tetragonal BaNb7O9 (No. 123), Ag atom occupying a Nb lattice site (site 3 of 3), Ag doping level: 7.14% by r2SCAN meta-GGA -> electronic DOS in a window of about ±0.4 eV centered on the Fermi energy 0.291 states/eV per atom
monoclinic Ti3SnO7 (No. 11), hole carriers by HSE06 + SOC -> thermoelectric power (TEP) at 300 K with doping of 1e+18 per cubic centimetre 707 μV/K, thermoelectric power (TEP) at 300 K with doping of 1e+19 per cubic centimetre 509 μV/K, thermoelectric power (TEP) at 300 K with doping of 1e+20 per cubic centimetre 311 μV/K, thermoelectric power (TEP) at 300 K with doping of 1e+21 per cubic centimetre 122 μV/K
orthorhombic ScGaTe3 (No. 36) by r²SCAN+rVV10 -> volume 31.1 Å³/atom
orthorhombic Ca3Sn2O7 (No. 36) by r2SCAN meta-GGA -> volume 13.0 Å³/atom
monoclinic ZnNi4O5 (No. 12) by r²SCAN+U -> elastic modulus c46 -7.1 GPa
hexagonal La2ZnSi3 (No. 187) by r2SCAN meta-GGA -> magnitude of e²qQ/h at the Zn site 15.6 MHz, highest NQR transition frequency for Zn 4.69 MHz
cubic Ag3Al (No. 221), keeping the Ag3In lattice by r2SCAN meta-GGA -> electron-phonon interaction constant lambda 0.633, electron mean free path at 300 K 9.050 nm
(CS2)(S12) (R-3m), (12-32) surface by r²SCAN+rVV10 -> surface formation energy 0.15 J m⁻²